Computed values

1. AlCoIrMn (P4_222, tetragonal): PBEsol DOS near EF (about ±0.4 eV) 0.599 states/eV per atom, spin polarization P close to the Fermi level 70.73 %, shear modulus (VRH average) 99.30 GPa, Young's modulus E in the Hill approximation 260.0 GPa, maximum phonon frequency at Γ (simulation cell) 384.4 cm-1, largest single-site spin moment (m_max) 3.090 μ_B
2. Ga8RhSc2 (Cmmm, orthorhombic), Ta at the Sc position (TaSc), 1 in 6: PBEsol DOS near EF (about ±0.4 eV) 0.335 states/eV per atom
3. HfN2Y2 (C2/m, monoclinic): HSEsol DOS near EF (about ±0.4 eV) 0.460 states/eV per atom
4. MgO4Ti2 (Cmcm, orthorhombic), +1.5% biaxial strain in the (001) plane: r2SCAN DOS near EF (about ±0.4 eV) 0.446 states/eV per atom, E_strain 5.293 meV per atom, mean biaxial stress (tension positive) 5.950 GPa
5. BCu2Pd6 (Fm-3m, cubic), Ag at the Pd position (AgPd), 1 in 24: r2SCAN (remark: doubtful) DOS near EF (about ±0.4 eV) 0.475 states/eV per atom
6. Co6Si4Ti (P-6m2, hexagonal): AM05 DOS near EF (about ±0.4 eV) 0.733 states/eV per atom
7. Ge3MoPd2 (Pmc2_1, orthorhombic): MS0 DOS near EF (about ±0.4 eV) 0.289 states/eV per atom
8. B6MoV2 (P6/mmm, hexagonal): HSE06 DOS near EF (about ±0.4 eV) 0.287 states/eV per atom
9. CoIn8 (P31m, trigonal): r2SCAN+rVV10+SOC DOS near EF (about ±0.4 eV) 0.460 states/eV per atom
10. Al3Cu2Ru (P4/mmm, tetragonal), neutral Al monovacancy (VAl) (8-fold site), 24-atom cell: vdW-DF3-opt2 (remark: doubtful) DOS near EF (about ±0.4 eV) 0.285 states/eV per atom
11. FeNi2Pt (I-4m2, tetragonal): PBEsol DOS near EF (about ±0.4 eV) 1.070 states/eV per atom, spin polarization P close to the Fermi level -34.92 %, largest single-site spin moment (m_max) 2.863 μ_B
12. N6Ta4TiV (P-6, hexagonal): HSE06 DOS near EF (about ±0.4 eV) 0.134 states/eV per atom
13. Ag4CaLaMg2 (R-3m, rhombohedral), neutral antisite Mg on the La sublattice (MgLa), 32-atom cell: HISS DOS near EF (about ±0.4 eV) 0.437 states/eV per atom
14. Co2CrMoTi4 (Pmma, orthorhombic), 2 + 2 superlattice: r2SCAN DOS near EF (about ±0.4 eV) 0.750 states/eV per atom, spin polarization P close to the Fermi level -13.30 %, largest single-site spin moment (m_max) 1.787 μ_B
15. C8Si7Ta (Cm, monoclinic), neutral Si monovacancy (VSi) (site 6 of 7), 32-atom cell: WC DOS near EF (about ±0.4 eV) 0.163 states/eV per atom
16. InRhSrZn (R3m, rhombohedral), neutral antisite In on the Rh sublattice (InRh), 32-atom cell: r2SCAN (remark: doubtful: the average over energy may be far from the value at the Fermi level itself, and can even change the other way) DOS near EF (about ±0.4 eV) 0.531 states/eV per atom